Computed values

Compound & Symmetry & Method & Remark & Result \\
\hline
CuF3 & P6322 & BLYP+D3(BJ) & - & unit-cell volume 88.81 Å³; number of formula units Z 2 \\
hafnium rhodium germanide (HfRhGe) & Pnma & r2SCAN & - & volume of the conventional unit cell 195.7 Å³; number of atoms in the cell 12 \\
silver antimonide (Ag$_{3}$Sb) & Pmmn & LDA & - & volume of the unit cell (Z = 2) 146.7 Å³; volume per atom 18.34 Å³ \\
KB3S5 & P1 & r2SCAN+D3(BJ) & - & cell volume V 180.8 Å³; number of formula units Z 1; volume per atom 20.08 Å³ \\
rutile SnO$_{2}$ & - & PBEsol & - & cell volume V (Z = 2) 73.28 Å³ \\
cesium cobalt sulfide (CsCo$_{2}$S$_{2}$) & I4/mmm & r2SCAN & - & unit cell volume 208.0 Å³; number of atoms in the cell 10; volume per atom 20.80 Å³ \\
Cu$_{3}$B$_{5}$O$_{9}$ & P2$_{1}$2$_{1}$2$_{1}$ & r2SCAN & - & unit-cell volume (Z = 4) 621.5 Å³ \\
Al$_{4}$PBiSb$_{2}$ & P$\bar{4}$m2 & r2SCAN-L & - & unit cell volume (Z = 1) 219.4 Å³ \\
intermetallic MgRhZn & Pm & HISS & - & conventional cell volume 88.82 Å³; number of atoms in the cell 6 \\
C$_{2}$H$_{6}$Cl$_{5}$TaTe & Cmc2$_{1}$ & MACE-MPA-0+D3(BJ) (machine-learned potential) & - & unit-cell volume (Z = 4) 1084 Å³ \\
WTiSiN & Pmm2 & PBEsol & - & unit-cell volume 50.05 Å³; number of atoms in the cell 4; volume per atom 12.51 Å³ \\
gold tungsten sulfide (Au$_{2}$WS$_{4}$) & I$\bar{4}$2m & LDA & - & volume of the unit cell (Z = 2) 298.7 Å³ \\
Cd$_{2}$STe & I$\bar{4}$2d & PET-OMAD-S (machine-learned potential) & - & unit cell volume 465.2 Å³; number of formula units Z 4; volume per atom 29.08 Å³ \\
Bi4Se3S3 & Pmc21 & r2SCAN+rVV10 & - & volume of the conventional unit cell (20 atoms) 531.8 Å³; volume per atom 26.59 Å³ \\
Ge$_{2}$Te & Cmcm & r2SCAN+rVV10 & - & volume of the unit cell 333.3 Å³; number of formula units Z 4 \\
VPtGa & F-43m & r2SCAN & - & unit cell volume 200.0 Å³; number of atoms in the cell 12; volume per atom 16.67 Å³ \\
HfTi3O8 & Cm & PBEsol & - & cell volume 287.2 Å³; number of formula units Z 2 \\
BiRuO4 & P21/c & r2SCAN & - & unit cell volume 302.6 Å³; number of atoms in the cell 24 \\
LiAgUF8 & I-4m2 & PBEsol & - & volume of the unit cell (22 atoms) 320.3 Å³ \\
zirconium titanium nitride (ZrTiN$_{2}$) & P$\bar{6}$m2 & LDA & - & unit cell volume 41.27 Å³; number of formula units Z 1 \\
strontium vanadium oxide (SrV$_{2}$O$_{4}$) & Cmcm & PET-OMat-S (machine-learned potential) & - & unit cell volume (Z = 4) 333.0 Å³ \\
β′-TiNi$_{2}$Al & - & PBEsol & - & volume of the unit cell (Z = 4) 198.0 Å³ \\
SnHBr$_{3}$ & P6$_{3}$ & r2SCAN+D3(BJ) & - & unit cell volume (10 atoms) 319.6 Å³ \\
intermetallic MnTaMoIr & F$\bar{4}$3m & r2SCAN & doubtful & cell volume 244.8 Å³; number of atoms in the cell 16; volume per atom 15.30 Å³ \\
intermetallic Y$_{2}$Ir$_{7}$ & P6$_{3}$/mmc & r2SCAN & - & volume of the conventional unit cell (36 atoms) 626.8 Å³ \\
CuCd$_{2}$(AsO$_{4}$)$_{2}$ & P$\bar{1}$ & r2SCAN+U & - & unit cell volume 177.2 Å³; number of atoms in the cell 13 \\
ordered In$_{0.5}$Ga$_{0.25}$Al$_{0.25}$P & Cm & GFN1-xTB (tight binding) & - & unit cell volume 381.0 Å³; number of atoms in the cell 16 \\
ICl & P2$_{1}$/c & r2SCANh & - & cell volume (Z = 8) 597.4 Å³ \\
yttrium rhodium hydride (YRhH$_{6}$) & R$\bar{3}$m & PET-OMat-S (machine-learned potential) & - & volume of the conventional unit cell (hexagonal axes, 24 atoms) 198.5 Å³ \\
copper silver tantalum oxide (CuAgTa$_{2}$O$_{6}$) & R32 & MACE-MPA-0 (machine-learned potential) & - & unit cell volume (hexagonal axes) 357.4 Å³; number of atoms in the cell 30; volume per atom 11.91 Å³ \\
Ta2NbC3 & Cmcm & PBEsol & - & cell volume V 263.5 Å³; number of atoms in the cell 24 \\
Nb4O3N & Pm-3m & r2SCAN & - & volume of the conventional unit cell (8 atoms) 88.48 Å³ \\